Simulation summary

monolayer GaTe on Sn(101) / r2SCAN+rVV10 / unrelaxed work of separation W_sep 0.306 J/m² / interfacial separation d_int 3.317 angstrom / contact work function 4.236 eV / vacuum level with the sheet relative to that without it -0.120 eV
YNi2Cu3 (P6/mmm) / r2SCAN / electron-phonon interaction constant λ_el-ph 0.14 / percentage of the electron-phonon coupling constant λ from the three lowest branches 27 % / superconducting T_c 0.00 K / T_c (anisotropic) 0.00 K / γ (with electron-phonon mass enhancement) 5.0 mJ/(K² mol of formula units) / density of states at the Fermi level for both spins 0.31 per eV per atom
Pd3SnTe (Pmc2_1) / r2SCAN / Pd–Te nearest-neighbor distance 2.67 angstrom / Pd–Sn nearest-neighbor distance 2.68 angstrom
SrGe2P2 (P4_2mc), point defect V_P / r2SCAN with HSE06 band edges / zero-phonon transition energy for electron capture by the q = +1 defect 0.59 eV / Franck–Condon relaxation energy on electron trapping by the +1 charge state 0.25 eV / mean phonon energy ħω for electron capture at q = +1 19 meV / Huang–Rhys factor S (lower bound, electron capture, q = +1) 13.6 / classical energy barrier to non-radiative electron capture by the defect in charge state +1 0.11 eV / emission peak energy for radiative electron capture in charge state +1 0.34 eV
Sr2HfPtO6 (C2/m) / MACE-MPA-0 (machine-learned potential) (remark: without LO-TO splitting) / top zone-centre optical mode 713 cm-1
S2I2O11 (P2_1/c), point defect N_O, 4e site (0.25, 0.22, 0.81) / r2SCAN+rVV10 with HSE06 band edges / number of unpaired electrons (q = +1) 0.00 / number of unpaired electrons (q = 0) 1 / number of unpaired electrons (q = -1) 0.00
Hg3CdSe4 (Pmn2_1), holes / r2SCAN with spin–orbit coupling (remark: The undoped crystal's own electrons and holes change the coefficient by 10 μV/K or more up to 10¹⁹ per cm³ at 300 K, up to 10²⁰ at 600 K and up to 10²⁰ at 900 K, and the second set's often at heavier doping and lower temperature too. Those values, of which some even have their sign reversed, hang on the gap, and on giving electrons and holes the same relaxation time. r2SCAN can close a real gap. HSE06 gives these bands a gap of 0.21 eV) / absolute Seebeck coefficient S(T = 900 K) at doping level N = 1e+18 cm⁻³ -69 μV K⁻¹ / absolute Seebeck coefficient S(T = 900 K) at doping level N = 1e+19 cm⁻³ -41 μV K⁻¹ / absolute Seebeck coefficient S(T = 900 K) at doping level N = 1e+20 cm⁻³ 175 μV K⁻¹ / absolute Seebeck coefficient S(T = 900 K) at doping level N = 1e+21 cm⁻³ 115 μV K⁻¹
Pd3CuGa4 (R3) / r2SCAN / ρλ product along the least favorable axis 22.8 ×10⁻¹⁶ Ω m²
Rb2Ge2S5 (C2/c), temperature: 300 K / r2SCAN+rVV10 / size of cubic forces relative to harmonic forces in per cent for classical thermal motion 19 / percentage contribution of four-phonon processes to the scattering of heat-carrying phonons 16 / percentage of κ_lat carried by phonon coherences 38
SrZr(PO4)2 (P-1), point defect Cl_O, lattice site 2i, frac. coords [0.31, 0.9, 0.58] / r2SCAN with HSE06 band edges / E(1+/1-) - E_VBM 4.34 eV / E_CBM - E(1+/1-) 1.75 eV
SnGeS4 (C2/m), Sn-119 Mossbauer data / r2SCAN+rVV10 / Sn IS vs. CaSnO3 or SnO2 1.07 mm/s / quadrupole splitting ΔE_Q of Sn -0.09 mm/s / principal component of the electric field gradient at the tin site 0.97 ×10²¹ V/m² / η_Q(Sn) 0.84
Y3C (Immm) / r2SCAN+rVV10 / elastic stiffness constant C11 136 GPa / elastic stiffness constant C12 28.9 GPa / elastic stiffness constant C13 18.5 GPa / elastic stiffness constant C22 145 GPa / elastic stiffness constant C23 30.0 GPa / elastic stiffness constant C33 101 GPa